Simulation summary

Within r2SCAN with HSE06 band edges, oxygen on the fluorine site (OF) in BaSnF6 in R-3 (at the chemical potential limit most favorable to the defect) is found to have a defect formation enthalpy with the Fermi energy at midgap of 1.95 eV.

Oxygen on the phosphorus site (OP) in ordered MgSn0.5Ge0.5P2 in I-4 (at the chemical potential limit most favorable to the defect) was studied in r2SCAN with HSE06 band edges, where its defect formation enthalpy with the Fermi energy at midgap equals 2.74 eV.

Antisite magnesium on the tin sublattice (MgSn) in MgSnAsP in I2_12_12_1 (at the chemical potential limit most favorable to the defect) was studied in r2SCAN+rVV10 with HSE06 band edges (remark: further charges may be stable), where its defect formation enthalpy with the Fermi energy at midgap equals 1.64 eV.

F on O's site in anatase TiO2 in I41/amd (in the growth that favours it most) was studied in r2SCAN with HSE06 band edges (remark: further charges may be stable), where its defect formation enthalpy with the Fermi energy at midgap equals -1.65 eV.

Potassium on the barium site (KBa) in Ba2CaF6 in Immm (at the chemical potential limit most favorable to the defect) was studied in r2SCAN with HSE06 band edges (remark: further charges may be stable), where its defect formation enthalpy with the Fermi energy at midgap equals -1.83 eV.

A vacant sulfur site (VS) in ordered Cd0.2Zn0.8S in P3m1 (growth environment in which the defect forms most readily, lattice site 1b (1/3, 2/3, 0.77)) was studied in r2SCAN with HSE06 band edges (remark: further charges may be stable), where its defect formation enthalpy with the Fermi energy at midgap equals 2.14 eV.

Within r2SCAN with HSE06 band edges, a vacant oxygen site (VO) in Ba2Sc2(B2O5)(BO3)2 in C2/c (8f position, fractional coordinates 0.01, 0.22, 1.0, synthesis conditions most favouring the defect) (remark: further charges may be stable) is found to have a defect formation enthalpy with the Fermi energy at midgap of 0.45 eV.

Within r2SCAN with HSE06 band edges, nitrogen on the phosphorus site (NP) in Ag3Sn2Ge3P6 in I-43m (at the chemical potential limit most favorable to the defect) is found to have a defect formation enthalpy with the Fermi energy at midgap of 2.01 eV.